Simulation summary

- Zr3NbMoMnGe3 (Immm): r²SCAN unit-cell volume 645.5 Å³, number of formula units Z 4
- Lu3Ni2Tl4 (P-6): r²SCAN volume of the unit cell (9 atoms) 191.2 Å³
- MgH2OCl2 (Pnma): PBEsol cell volume 359.1 Å³, number of atoms in the cell 24
- LiCaHfNbO6 (F-43m): LDA volume of the conventional unit cell 500.3 Å³, number of atoms in the cell 40
- CsGeBr3 (Cmc2_1): HSE06+D3 volume of the unit cell (20 atoms) 682.6 Å³
- HfSe4 (P4/mcc): HISS unit cell volume 242.8 Å³, number of atoms in the cell 10
- calcite-type VBO3: PBE+U cell volume (hexagonal axes) 282.3 Å³, number of atoms in the cell 30, volume per atom 9.410 Å³
- NbVPd4 (Pmmm): r²SCAN unit cell volume (6 atoms) 90.30 Å³
- PdBi (P6_3/mmc): LDA conventional cell volume 86.45 Å³, number of formula units Z 2
- SrCa2Cr3Ni3P6 (F222): r²SCAN volume of the unit cell (Z = 4) 982.2 Å³, volume per atom 16.37 Å³
- NaCd2AlTe4 (I-42m): MACE-MPA-0+D3(BJ) (machine-learned potential) (remark: doubtful: it relaxed to a cell whose proportions differ from the given one's by over 8%) volume of the unit cell (16 atoms) 541.5 Å³
- double perovskite Ba2YSbO6: HSE06 unit cell volume 595.8 Å³, number of formula units Z 4
- Na2ScO6Br (R-3): SOGGA volume of the conventional unit cell (hexagonal axes, Z = 3) 326.5 Å³
- Pb2Sb2Te5 (P-3m1): r2SCAN+rVV10 unit cell volume 302.0 Å³, number of atoms in the cell 9
- Ag2MnF5 (C2/c): PBE+U unit cell volume 475.5 Å³, number of atoms in the cell 32, volume per atom 14.86 Å³
- TiCo7Ni (Imm2): PBEsol unit-cell volume (18 atoms) 193.3 Å³, volume per atom 10.74 Å³